First-principles data

1. stannite HgCu2SiTe4 (I-42m): HSE06 + spin-orbit coupling ratio of electrical conductivity to relaxation time at 600 K without doping 0.0086 ×10¹⁸ per Ω m s, ratio of electrical conductivity to relaxation time at 900 K without doping 0.13 ×10¹⁸ per Ω m s
2. Sn2Ru3Ta2 (R3m): HSE06 + spin-orbit coupling intrinsic σ/τ along the a axis at 600 K 0.0017 ×10¹⁸ per Ω m s, intrinsic σ/τ along the a axis at 900 K 0.052 ×10¹⁸ per Ω m s, intrinsic c-axis conductivity normalised by the relaxation time τ at 600 K 0.0020 ×10¹⁸ per Ω m s, intrinsic c-axis conductivity normalised by the relaxation time τ at 900 K 0.055 ×10¹⁸ per Ω m s
3. HgAg4Ge2S7 (Cc): HSE06 + spin-orbit coupling ratio of electrical conductivity to relaxation time at 900 K without doping 0.00034 ×10¹⁸ per Ω m s
4. InHg2AgTe4 (I-42m): HSE06 + spin-orbit coupling intrinsic σ/τ along the a axis at 300 K 0.0083 ×10¹⁸ per Ω m s, intrinsic σ/τ along the a axis at 600 K 0.21 ×10¹⁸ per Ω m s, intrinsic σ/τ along the a axis at 900 K 0.73 ×10¹⁸ per Ω m s, intrinsic c-axis conductivity normalised by the relaxation time τ at 300 K 0.0085 ×10¹⁸ per Ω m s, intrinsic c-axis conductivity normalised by the relaxation time τ at 600 K 0.21 ×10¹⁸ per Ω m s, intrinsic c-axis conductivity normalised by the relaxation time τ at 900 K 0.73 ×10¹⁸ per Ω m s